Computed values

crystal, space group, functional, bare plasma frequency ωpl [eV], root mean square (RMS) electron velocity on the Fermi surface [×10⁵ m/s], λ × ρ0 [×10⁻¹⁶ Ω m²], "ħω_p,min [eV]", plasma frequency along the direction where it is highest [eV], figure of merit ρλ along the optimal transport axis [×10⁻¹⁶ Ω m²]
TiAgB, P-3m1, DFT (r2SCAN), 2.30, 2.51, 25.8, 1.76, 2.53, 21.8
Ba2GaZrSe5, Cmc21, r²SCAN+rVV10, 1.95, 4.28, 56.3, 0.35, 3.25, 20.5
RhPt2B, Pmmn, DFT (r2SCAN), 5.07, 4.62, 9.67, 3.84, 6.72, 5.55
Sc3CuAl, Cmcm, DFT (r2SCAN), 2.73, 2.90, 21.4, 1.78, 3.11, 16.9
CuNb2S6, C2/m, r²SCAN+rVV10, 1.86, 2.54, 40.8, 0.91, 2.78, 20.4
Sr3Zn8Al3, Immm, DFT (r2SCAN), 3.87, 5.25, 18.9, 2.83, 4.91, 12.4
AgAu2In2, P4/mbm, DFT (r2SCAN), 7.06, 11.5, 12.0, 6.29, 8.38, 8.91
TiPd2Cu, I4/mmm, DFT (r2SCAN), 4.26, 4.58, 13.2, 3.82, 5.01, 9.30
ScZr2Pt, Immm, DFT (r2SCAN), 3.41, 3.87, 17.7, 2.32, 4.45, 10.2
La3PdAg3, Imm2, DFT (r2SCAN), 3.18, 3.44, 18.0, 2.93, 3.56, 14.5
Zr2Fe, I4/mcm, DFT (r2SCAN), 3.43, 2.61, 11.8, 3.21, 3.53, 11.3
Fe6ZnGe, P-6m2, DFT (r2SCAN), 4.32, 4.20, 13.4, 3.80, 5.22, 10.1